Computed values

DFT (LDA) run on PbGe8C in R3m finished: cell volume V (hexagonal axes) = 658.1 Å³, number of atoms in the cell = 30, volume per atom = 21.94 Å³
DFT-r2SCAN run on Mo9Ge in R-3m, No. 166 finished: unit-cell volume (hexagonal axes, 30 atoms) = 464.1 Å³
DFT-PBEsol run on Ag2Au6Al in Immm, No. 71 finished: unit-cell volume = 300.0 Å³, number of formula units Z = 2
PET-OMat-S (machine-learned potential) run on HfTiSe4 in P-4m2, No. 115 finished: unit-cell volume (6 atoms) = 138.0 Å³, volume per atom = 23.00 Å³
PET-OMAD-S (machine-learned potential) run on Si5C3Ge2 in R3m, No. 160 finished: conventional cell volume (hexagonal axes) = 414.1 Å³, number of formula units Z = 3
SevenNet-0 (machine-learned potential) run on HfFeGe in P-62m, No. 189 finished: volume of the unit cell = 137.6 Å³, number of atoms in the cell = 9, volume per atom = 15.29 Å³
DFT-r2SCAN run on AgCdInPo3 in Cm finished: unit-cell volume (Z = 2) = 453.4 Å³
DFT-r2SCAN run on Ti7S12 in P-1, No. 2 finished: unit cell volume (19 atoms) = 354.3 Å³, volume per atom = 18.65 Å³
PBE+D3 run on In3PAs2 in Imm2 finished: cell volume V = 337.8 Å³, number of formula units Z = 2
DFT-r2SCAN run on RbPN2 in Cmce finished: unit cell volume = 491.2 Å³, number of atoms in the cell = 32
DFT-r2SCAN run on Li3Ti3V5Co8Si8 in Pmm2, No. 25 finished: unit cell volume (27 atoms) = 334.0 Å³, volume per atom = 12.37 Å³
SevenNet-l3i5 (machine-learned potential) run on Ag2In3Sn3 in C222, No. 21 (remark: doubtful: it relaxed to a cell whose proportions differ from the given one's by over 8%) finished: unit cell volume = 403.4 Å³, number of atoms in the cell = 16, volume per atom = 25.21 Å³